Calculated properties

DFT-r2SCAN run on cubic Laves phase CaNi₂, (110) facet, CaNi-terminated, with Ni beneath finished: electron work function = 2.98 eV
DFT-r2SCAN run on Rh₈Co (I4/mmm, #139), (001) facet, 5.6 Å thin film (remark: not the ground state; doubtful) finished: electron work function = 4.94 eV